r²SCAN shifted to the HSE06 gap gives GaIrS2Sn [#8] a refractive index at 589 nm nearly normal to the ab plane of 3.65, an index of refraction at 5° to the a-axis for a wavelength of 589 nm of 3.87 and a refractive index n along [010] at λ = 589 nm of 3.96. r²SCAN+rVV10 shifted to the HSE06 gap gives C10H13N5OS [#5] a 589 nm refractive index for polarization 34° off the c-axis of 1.64, a refractive index n along [010] at λ = 589 nm of 1.88 and an index of refraction at 28° to the a-axis for a wavelength of 589 nm of 2.04. r²SCAN shifted to the HSE06 gap predicts that AmFr4O5 [#5] has a refractive index n along [010] at λ = 589 nm of 1.92, an index of refraction at 65° to the a-axis for a wavelength of 589 nm of 2.01 and a 589 nm refractive index for polarization 21° off the c-axis of 2.07. r²SCAN+U shifted to the HSE06 gap gives AlF6NiPd [#15] a 589 nm refractive index for polarization 28° off the c-axis of 1.50, a refractive index n along [010] at λ = 589 nm of 1.51 and an index of refraction at 23° to the a-axis for a wavelength of 589 nm of 1.52. r²SCAN+rVV10 shifted to the HSE06 gap predicts that NaTl4Br5 [Immm] has an index of refraction along a at a wavelength of 589 nm of 2.20, a refractive index n along [010] at λ = 589 nm of 2.27 and a real part of the refractive index for E ∥ c at 589 nm of 2.27. r²SCAN+U shifted to the HSE06 gap gives FeLa2O6Pt [#2] an index of refraction at 39° to the a-axis for a wavelength of 589 nm of 2.59, a 589 nm refractive index for polarization 50° off the c-axis of 2.73 and a RI at 589 nm (vibration direction 38° from b) of 2.82. r²SCAN shifted to the HSE06 gap gives CuTiF6 [P-1] a refractive index at 589 nm nearly normal to the bc plane of 1.56, a 589 nm refractive index for polarization 13° off the c-axis of 1.58 and a RI at 589 nm (vibration direction 39° from b) of 1.61. r²SCAN+rVV10 shifted to the HSE06 gap gives K2BeTe2 [Ibam] an index of refraction along a at a wavelength of 589 nm of 2.22, a refractive index n along [010] at λ = 589 nm of 2.25 and a real part of the refractive index for E ∥ c at 589 nm of 2.35. r²SCAN+U shifted to the HSE06 gap predicts that F6FeMg2 [#136] has a refractive index at 589 nm (E ⊥ c) of 1.44 and a real part of the refractive index for E ∥ c at 589 nm of 1.45. r²SCAN+U shifted to the HSE06 gap predicts that graftonite ferrous phosphate [#14] has an index of refraction at 34° to the a-axis for a wavelength of 589 nm of 1.76, a RI at 589 nm (vibration direction 6° from b) of 1.77 and a 589 nm refractive index for polarization 24° off the c-axis of 1.77. r²SCAN+rVV10 shifted to the HSE06 gap predicts that C18H15Cl3O2 [#2] has an index of refraction at 49° to the a-axis for a wavelength of 589 nm of 1.56, a 589 nm refractive index for polarization 13° off the c-axis of 2.11 and a RI at 589 nm (vibration direction 22° from b) of 2.17. r²SCAN shifted to the HSE06 gap predicts that Ag2Na4PSb [#38] has an index of refraction along a at a wavelength of 589 nm of 2.87, a refractive index n along [010] at λ = 589 nm of 3.17 and a real part of the refractive index for E ∥ c at 589 nm of 4.45. r²SCAN+rVV10 shifted to the HSE06 gap gives CuN4O10 [P21/m] an index of refraction at 47° to the a-axis for a wavelength of 589 nm of 1.82, a 589 nm refractive index for polarization 37° off the c-axis of 1.92 and a refractive index n along [010] at λ = 589 nm of 2.06. r²SCAN+rVV10 shifted to the HSE06 gap predicts that Br6NaTl5 [#12] has a refractive index n along [010] at λ = 589 nm of 2.25, a refractive index at 589 nm nearly normal to the ab plane of 2.25 and an index of refraction at 6° to the a-axis for a wavelength of 589 nm of 2.27. r²SCAN+rVV10 shifted to the HSE06 gap gives AlGaRb2S4 [#70] an index of refraction along a at a wavelength of 589 nm of 2.05, a refractive index n along [010] at λ = 589 nm of 1.97 and a real part of the refractive index for E ∥ c at 589 nm of 1.95. r²SCAN shifted to the HSE06 gap predicts that Bi3GaO6 [#14] has a 589 nm refractive index for polarization 50° off the c-axis of 2.64, a refractive index n along [010] at λ = 589 nm of 2.66 and an index of refraction at 16° to the a-axis for a wavelength of 589 nm of 2.67. r²SCAN shifted to the HSE06 gap + SOC gives B2GeO6Pb [#148] a refractive index at 589 nm (E ⊥ c) of 1.98 and a real part of the refractive index for E ∥ c at 589 nm of 1.93. r²SCAN shifted to the HSE06 gap predicts that Bi2HfNi4Sb2Zr2 [#121] has a refractive index at 589 nm (E ⊥ c) of 5.20 and a real part of the refractive index for E ∥ c at 589 nm of 5.41. r²SCAN+U shifted to the HSE06 gap predicts that MoO4U [#65] has an index of refraction along a at a wavelength of 589 nm of 2.53, a refractive index n along [010] at λ = 589 nm of 2.46 and a real part of the refractive index for E ∥ c at 589 nm of 2.40. r²SCAN shifted to the HSE06 gap + SOC predicts that Cl6HfPb [#163] has a refractive index at 589 nm (E ⊥ c) of 2.01 and a real part of the refractive index for E ∥ c at 589 nm of 1.90. r²SCAN+U shifted to the HSE06 gap gives KO11V6 [#4] an index of refraction at 17° to the a-axis for a wavelength of 589 nm of 3.05, a refractive index n along [010] at λ = 589 nm of 2.77 and a 589 nm refractive index for polarization 46° off the c-axis of 3.20. r²SCAN shifted to the HSE06 gap + SOC predicts that CuPbSe3Y [#63] has an index of refraction along a at a wavelength of 589 nm of 4.18, a refractive index n along [010] at λ = 589 nm of 4.03 and a real part of the refractive index for E ∥ c at 589 nm of 3.79. r²SCAN shifted to the HSE06 gap predicts that B3H3O7Zn [#14] has a refractive index n along [010] at λ = 589 nm of 1.58, an index of refraction at 53° to the a-axis for a wavelength of 589 nm of 1.58 and a 589 nm refractive index for polarization 21° off the c-axis of 1.61. r²SCAN shifted to the HSE06 gap predicts that iridium pernitride [#14] has a refractive index n along [010] at λ = 589 nm of 4.16, a 589 nm refractive index for polarization 52° off the c-axis of 4.58 and an index of refraction at 34° to the a-axis for a wavelength of 589 nm of 5.87.